Compound  Space group  Case  Theory  Result
monoclinic Rb2Li2PuO4  C2/m  -  r2SCAN+U  mean Bader charge (Rb) 0.82 e; mean Bader charge (Li) 0.87 e; mean Bader charge (Pu) 2.32 e; mean Bader charge (O) -1.42 e
monoclinic Ra8Sb4O17  Cm  -  r2SCAN  net moment 0.00 μB per atom
monoclinic RhPt2B  Cm  -  r2SCAN  mean Bader charge (Rh) 0.04 e; mean Bader charge (Pt) -0.26 e; mean Bader charge (B) 0.48 e
V5Si  Cmmm  (001) surface, ending in V2Si over 3 V  r2SCAN  work function 3.80 eV